DFT results

| crystal | symmetry | system | theory | remark | result |
|---|---|---|---|---|---|
| MgNiAgIn | F-43m | - | r2SCAN meta-GGA | - | ΔEf -0.1 eV per atom |
| Pt₁₂CuZn₃ | P4/mmm | - | r2SCAN meta-GGA | - | ΔEf -0.3 eV per atom |
| tellurium dioxide | C2 | -3% isotropic strain within the (100) plane | GGA-PBEsol | doubtful: it relaxed to a cell whose proportions differ from the given one's by over 8% | strain energy 6.297 meV per atom; half-trace of the in-plane stress tensor (compression negative) -2.266 GPa |
| AgCdAlTe₃ | Cm | CB electrons | r2SCAN+SOC | The undoped crystal's own electrons and holes change the coefficient by 10 μV/K or more up to 10¹⁸ per cm³ at 900 K, and the second set's often at heavier doping and lower temperature too. Those values hang on the gap, and on giving electrons and holes the same relaxation time. r2SCAN usually makes a gap too narrow. HSE06 gives these bands a gap of 1.22 eV | thermopower at 600 K for a doping level of 1e+18 cm⁻³ -357 uV/K; thermopower at 600 K for a doping level of 1e+19 cm⁻³ -190 uV/K; thermopower at 600 K for a doping level of 1e+20 cm⁻³ -133 uV/K |
| cubic dicalcium germanide | - | magnesium incorporated on the calcium sublattice (Mg_Ca), in the growth limit that most favours this defect | r2SCAN with HSE06 band edges | - | defect formation energy ΔHD,q (q = 0, EF = EV) 0.49 eV |
| Mg6Ag5Au | Cmmm | - | r2SCAN meta-GGA | - | worst-axis resistivity scaling figure of merit ρ0 × λ 10.8 ×10⁻¹⁶ Ω m² |
| trivanadium tetrasulfide | P6₃/m | at 300 kelvin | r2SCAN meta-GGA | - | median heat-carrier speed in the least thermally conductive direction 2.3 km s⁻¹; median heat-carrier lifetime in the least thermally conductive direction 15 ps |
| Ba₃Si₂As₄ | C2/c | - | the study of doping limits (r2SCAN+rVV10, against HSE06's band edges) | - | n-type doping limit below the conduction band minimum -0.54 eV |
| NaGaW₂O₈ | C2/c | - | HSE06 hybrid DFT | - | ΔEf -2.1 eV per atom |
| europium(II) chloride | Pnma | 151Eu Mössbauer spectroscopy | r2SCAN+rVV10 | - | isomer shift (IS) at the Eu site relative to EuF₃ -14.4 mm/s; e²qQ for Eu -8.75 mm/s; europium electric field gradient (Vzz) -6.96 ×10²¹ V/m²; asymmetry parameter of the electric field gradient at Eu 0.74 |
| substitutional P on the Si site at the CaF₂/Si(111) interface | - | 1.95×10¹⁴/cm² | HSE06 hybrid DFT | an idealized interface; this method failed its lab check | substitutional impurity energy in the bulk of the silicon, referenced to the principal interfacial site 0.31 eV; ΔE vs. main interface site (Si site, atomic layer 1 of Si) 0.00 eV |
| niobium arsenide(10-11) | P-6m2 | As-terminated, with Nb beneath and, on the other side, Nb-terminated, with As beneath | r2SCAN meta-GGA | - | surface energy γ̄ (mean of top and bottom surfaces) 1.92 J/m2; mean tensile surface stress averaged over in-plane directions 2.0 N/m |
| Sr₂VN₃ | C2/c | vanadium vacancy (Vac_V) | r2SCAN with HSE06 band edges | further charges may be stable | spectral width of the emission at T = 300 K (e⁻ capture, initial q = +3) 0.45 eV |
| Si4GeSn3 | R3m | +1% biaxial strain in the (0001) plane | PET-OMAD-S (machine-learned potential) | - | volume 26 A^3/atom |
| AgSiTeO₆ | C2/c | - | r2SCAN meta-GGA | - | hull distance 69 meV per atom; cohesive energy of the solid 4.40 eV per atom; crystallographic density Dx 5.84 g/cm³; ΔEf with SOC -1.414 eV per atom |
| Pd₁₂Au₃Sb | Im-3m | - | r2SCAN meta-GGA | - | ΔEf -0.2 eV per atom |